Calculated properties

formula	symmetry	system	theory	remark	result
beta-Ga2O3	#12	nearest-neighbor S_{O}–Ti_{Ga} pair	HSE06 hybrid DFT	S_O–Ti_Ga(+5) may not be converged; S_O(+4) may not be converged; the host may rearrange around S_O(+4)	association energy (positive = bound) for Fermi level at the host's own trapped hole's level -1.28 eV
monoclinic HfO2	#14	nearest-neighbor Mg_{Hf}–Mg_{Hf} pair	HSE06 hybrid DFT	the host may rearrange around Mg_Hf–Mg_Hf(-1)	association energy (positive = bound) for Mg_{Hf}^{-} + Mg_{Hf}^{0} -> (Mg_{Hf}-Mg_{Hf})^{-} 1.17 eV
4H-SiC	-	nearest-neighbor F_{C}–O_{i} pair	HSE06 hybrid DFT	-	association energy (positive = bound) for F_{C}^{+} + O_{i}^{0} -> (F_{C}-O_{i})^{+} 5.16 eV; association energy (positive = bound) for F_{C}^{0} + O_{i}^{0} -> (F_{C}-O_{i})^{0} 5.18 eV
HfSiO4	I41/amd	B on Si's site next to B on Si's site	HSE06 hybrid DFT	the host may rearrange around B_Si–B_Si(+1); a lower state of B_Si–B_Si(+1) may be missing	association energy (positive = bound) for p-type limit, EF = Ev 1.12 eV
cubic Y2O3	#206	nearest-neighbor Al_{Y}–Si_{Y} pair	r2SCAN meta-GGA	some electrons of Al_Y–Si_Y(-2) may be the host's own	association energy (positive = bound) for Al_{Y}^{-} + Si_{Y}^{-} -> (Al_{Y}-Si_{Y})^{2-} 0.33 eV
wurtzite GaN	P63mc	Al on Ga's site next to interstitial Ga	HSE06 hybrid DFT	the host may rearrange around Al_Ga–Ga_i(+1)	association energy (positive = bound) for n-type limit, EF = Ec 0.06 eV; association energy (positive = bound) for neutral defects 0.06 eV
rock-salt MgO	-	nearest-neighbor Al_{Mg}–F_{O} pair	r2SCAN meta-GGA	-	association energy (positive = bound) for Al_{Mg}^{+} + F_{O}^{+} -> (Al_{Mg}-F_{O})^{2+} -0.59 eV
2H-WSe2	-	nearest-neighbor N_{Se}–V_{W} pair	HSE06 hybrid DFT	-	association energy (positive = bound) for N_{Se}^{-} + V_{W}^{0} -> (N_{Se}-V_{W})^{-} -0.06 eV; association energy (positive = bound) for N_{Se}^{-} + V_{W}^{-} -> (N_{Se}-V_{W})^{2-} -0.43 eV; association energy (positive = bound) for N_{Se}^{-} + V_{W}^{2-} -> (N_{Se}-V_{W})^{3-} -0.74 eV
cubic GaAs	-	nearest-neighbor Zn_{Ga}–V_{As} pair	r2SCAN meta-GGA	the host may rearrange around Zn_Ga–v_As(-2); v_As can rearrange into a lower defect	association energy (positive = bound) for Zn_{Ga}^{-} + V_{As}^{-} -> (Zn_{Ga}-V_{As})^{2-} 0.07 eV
tetragonal rutile SnO2	-	nearest-neighbor Ta_{Sn}–V_{Sn} pair	HSE06 hybrid DFT	Ta_Sn–v_Sn(+1) can rearrange into a lower defect; the host may rearrange around Ta_Sn–v_Sn(+1); Ta_Sn–v_Sn can rearrange into a lower defect; v_Sn(0) can rearrange into a lower defect; the host may rearrange around v_Sn(0); v_Sn can rearrange into a lower defect	association energy (positive = bound) for Ta_{Sn}^{+} + V_{Sn}^{0} -> (Ta_{Sn}-V_{Sn})^{+} 1.49 eV
α-SnO	P4/nmm	F on O's site next to F on O's site	HSE06 hybrid DFT	-	association energy (positive = bound) for F_{O}^{+} + F_{O}^{+} -> (F_{O}-F_{O})^{2+} -0.14 eV
zincite (ZnO)	-	nearest-neighbor Sn_{Zn}–Sn_{Zn} pair	PBE0	-	association energy (positive = bound) for Sn_{Zn}^{+} + Sn_{Zn}^{+} -> (Sn_{Zn}-Sn_{Zn})^{2+} 0.16 eV
C	#227	nearest-neighbor As_{C}–H_{i} pair	r2SCAN meta-GGA	As_C–H_i(+2) is lower with its parts further apart	association energy (positive = bound) for As_{C}^{+} + H_{i}^{+} -> (As_{C}-H_{i})^{2+} -1.19 eV
zinc-blende BAs	-	nearest-neighbor Si_{As}–Si_{As} pair	r2SCAN meta-GGA	-	association energy (positive = bound) for Si_{As}^{-} + Si_{As}^{-} -> (Si_{As}-Si_{As})^{2-} -0.44 eV
α-Al2O3	-	nearest-neighbor N_{O}–Y_{Al} pair	HSE06 hybrid DFT	-	association energy (positive = bound) for N_{O}^{+} + Y_{Al}^{0} -> (N_{O}-Y_{Al})^{+} 0.64 eV; association energy (positive = bound) for N_{O}^{0} + Y_{Al}^{0} -> (N_{O}-Y_{Al})^{0} 0.11 eV; association energy (positive = bound) for N_{O}^{-} + Y_{Al}^{0} -> (N_{O}-Y_{Al})^{-} -0.23 eV